| crystal | symmetry | functional | result |
|---|---|---|---|
| In₃Te₄ | R-3m | r2SCAN+rVV10 | isochoric molar heat capacity at 50 K 101.5 J/(mol K); isochoric molar heat capacity at 100 K 148.4 J/(mol K); isochoric molar heat capacity at 200 K 167.3 J/(mol K); isochoric molar heat capacity at 298 K 171.5 J/(mol K); isochoric molar heat capacity at 600 K 173.6 J/(mol K); isochoric molar heat capacity at 1000 K 174.3 J/(mol K) |
| LaAuZn₂Ge | I4mm | r2SCAN meta-GGA | ΔE_hull 0.0 meV per atom; cohesive energy 3.48 eV atom⁻¹; N(EF) 0.41 per eV per atom; bare Sommerfeld coefficient 4.75 mJ/(mol K²); density ρ 8.88 g/cm^3; spin-orbit-corrected formation energy per atom -0.664 eV atom⁻¹ |